Simulation summary

We ran r2SCAN+U on double perovskite OsCuSr₂O₆ and found that its unit-cell volume is 246.0 Å³ and its number of atoms in the cell is 20.
We ran PET-MAD-S 1.6 (machine-learned potential) on Co₂TiZr₂Si₃ (No. 36) and found that its volume of the unit cell (32 atoms) is 474.9 Å³.